{"formula": "Zr₈In₂C₃N₃", "sg": "No. 164", "case": "neutral nitrogen vacancy (site 2 of 2), supercell of 48 atoms", "xc": "r²SCAN", "DOS within ~0.4 eV of EF [states/eV per atom]": 0.314}
{"formula": "La₂Pd₆B", "sg": "No. 164", "xc": "r²SCAN", "interband imaginary permittivity ε″ at 0.5 eV": 16, "interband imaginary permittivity ε″ at 0.75 eV": 19, "interband imaginary permittivity ε″ at 1 eV": 23, "interband imaginary permittivity ε″ at 1.25 eV": 19, "interband imaginary permittivity ε″ at 1.5 eV": 18, "interband imaginary permittivity ε″ at 2 eV": 16}
{"formula": "ScPdAl₄", "sg": "No. 63", "xc": "r²SCAN", "C11 [GPa]": 162, "C12 [GPa]": 65.5, "C13 [GPa]": 78.7, "C22 [GPa]": 212, "C23 [GPa]": 76.7, "C33 [GPa]": 129}
{"formula": "Y₆WO₁₂(101̄1)/SrAu₂O₄(110) stack", "xc": "r2SCAN+rVV10", "work of separation [J/m2]": 2.69, "shortest distance across the interface [Å]": 2.01, "interfacial dipole [eV]": -3.00}
{"formula": "Ag₃FeV₂O₈", "sg": "No. 15", "xc": "r2SCAN+U", "1D u_rms(Ag) at 298 K [Å]": 0.157, "1D u_rms(Fe) at 298 K [Å]": 0.090, "1D u_rms(V) at 298 K [Å]": 0.089, "1D u_rms(O) at 298 K [Å]": 0.116}
{"formula": "Na₂ZnSn₄Ge(102) surface", "sg": "No. 122", "xc": "r²SCAN", "γ_surf [J/m2]": 0.62}
{"formula": "amorphous Zr66Sc22Al6Nb6 oxide", "xc": "r2SCAN+rVV10", "remark": "a learned potential made the glass; this method failed its lab check; its conductivities tend to be low", "harmonic Allen-Feldman heat conductivity at 300 K [W/mK]": 1.11, "heat diffusivity at 300 K [mm²/s]": 0.434}
{"formula": "MgAl₂O₄(100)/InGaAs₂(112) [zincblende (110)] stack, fit 4", "xc": "r2SCAN+rVV10", "shortest distance across the interface [Å]": 1.91}
{"formula": "MgZr5Ru4", "sg": "P4/mmm", "xc": "r²SCAN", "number of interstitial electrons per formula unit": 0.82}
{"formula": "SrRhGa₆", "sg": "No. 123", "xc": "MS-PBEl", "DOS within ~0.2 eV of EF [states/eV per atom]": 0.321}
{"formula": "BaCo₂(P₂O₇)₂", "sg": "No. 2", "xc": "r2SCAN+U", "mean local plus induced spin moment per Co atom [μB]": 4}
{"formula": "Tb₃Ru₄Al₁₂", "sg": "No. 194", "xc": "r²SCAN", "average net Bader charge per Tb atom [e]": 1.38, "average net Bader charge per Ru atom [e]": -4.48, "average net Bader charge per Al atom [e]": 1.15}